According to LDA, AsMnOSc [#129] (two-up, two-down spin sequence) has a maximum site-projected spin moment of 1.800 μ_B.

At the r2SCAN level, ScW4Y [#216] shows a total DOS at the Fermi energy calculated with SOC of 1.06 per eV per atom and a cohesive energy including spin-orbit coupling of 6.24 eV per atom.